DFT results

According to r2SCANh, triclinic W3PoTe12O48 (P-1, no. 2) has a net magnetic moment of 0.00 μB per formula unit.
At the r2SCANh level, triclinic Bi23YGe2O40 (P1, no. 1) shows a net magnetic moment of 0.00 μB per formula unit.
At the r²SCAN level, monoclinic Al5Au2Mg3 (P21/m, no. 11) shows a net magnetic moment of 0.00 μB per formula unit.
At the PBE level, orthorhombic GaCo2La (Pmma, no. 51) shows a net magnetic moment of 1.85 μB per formula unit.
According to r2SCAN+rVV10, zinc-blende AlAs (F-43m, no. 216) has a net magnetic moment of 0.00 μB per formula unit.
At the LDA level, Y3Fe2Cd (P4/mmm) (remark: another spin order may be lower) shows a net magnetic moment of 1.50 μB per formula unit.
At the rev-vdW-DF2 level, monoclinic Pt2TeCl4 (Pm, no. 6) shows a net magnetic moment of 0.00 μB per formula unit.
At the r2SCAN+rVV10 level, tetragonal K4SbTe7 (P-4m2, no. 115) shows a net magnetic moment of 0.09 μB per formula unit.